DFT results

crystal & space group & method & magnetic moment per atom [μB per atom] \\
\hline
NaSrBiF$_6$ & P3 & DFT (LDA) & 0.00 \\
Th2O(PO4)2 & C2/m & DFT-r2SCAN & 0.00 \\
KYMn$_2$O$_6$ & P4/mmm & DFT-r2SCAN & 0.00 \\
Li4(CN2)F2 & R-3m & DFT-HSE06 & 0.00 \\
SrCu4Sn2 & I4/mcm & DFT-PBE & 0.00 \\
CsRb$_2$As & P-3m1 & r2SCAN+rVV10 & 0.00 \\
MgCuO2 & P-4m2 & DFT (LDA) & 0.23 \\
D022 VAl3 & I4/mmm & DFT-r2SCAN & 0.00 \\
RbMoSbO$_6$ & Ima2 & DFT-r2SCAN & 0.00 \\
bismuth selenobromide & P3m1 & r2SCAN+rVV10 & 0.00 \\
Pt$_5$Zn$_3$ & Cmmm & DFT-r2SCAN & 0.00 \\
CrPtAu & P4mm & DFT-PBE & 0.00 \\
Bi2SeS2 & P3m1 & DFT-r2SCAN & 0.00 \\
calcium peroxide & Pnma & DFT-r2SCAN & 0.00 \\
W$_3$NiB$_3$ & Cmcm & DFT-r2SCAN & 0.00 \\
Zr$_2$NbMoHg & I4mm & r2SCAN+rVV10 & 0.00 \\